DFT (PBE) gives Sr2NiIn4Ga6 (I4/mmm) a conventional cell volume (Z = 2) of 590.2 Å³ and a volume per atom of 22.70 Å³.
hybrid DFT (HSE06) predicts that Bi2Ti2O5Se2 (I4/mmm) has a conventional cell volume of 386.3 Å³ and a number of atoms in the cell of 22.
PET-OMat-S (machine-learned potential) gives MnO2 (manganese oxide) (Fm-3m) a conventional cell volume of 116.4 Å³ and a number of formula units Z of 4.
DFT (r2SCAN) predicts that the Zr-Mn-Fe-Rh compound ZrMnFeRh5 (P4/mmm) has a conventional cell volume of 114.8 Å³, a number of formula units Z of 1 and a volume per atom of 14.35 Å³.
DFT (r2SCAN) gives La2Co2PbGe3Si2 (Cm) a conventional cell volume of 768.5 Å³ and a number of formula units Z of 4.
r²SCAN+rVV10 gives Sc2CCl (P63/mmc) a conventional cell volume (Z = 2) of 124.6 Å³.
DFT (PBEsol) predicts that CsK2Br3 (cesium potassium bromide) (Immm) has a conventional cell volume of 470.0 Å³ and a number of atoms in the cell of 12.
PET-MAD-S 1.6 (machine-learned potential) gives MoPd4 (I4/mmm) a conventional cell volume (Z = 2) of 149.3 Å³.
DFT (PBEsol) predicts that SrZrSb2 (strontium zirconium antimonide) (R-3m) has a conventional cell volume (hexagonal axes, Z = 3) of 347.9 Å³.
PET-OMat-S (machine-learned potential) gives NaCl-type ZrS a conventional cell volume (Z = 4) of 142.8 Å³.
DFT (r2SCAN) gives Sc2Au2Sn (P4/mbm) a conventional cell volume of 203.5 Å³, a number of atoms in the cell of 10 and a volume per atom of 20.35 Å³.
DFT (r2SCAN) gives the Li-Pt-Ga compound Li2PtGa2 (R-3m) a conventional cell volume (hexagonal axes, Z = 3) of 210.9 Å³.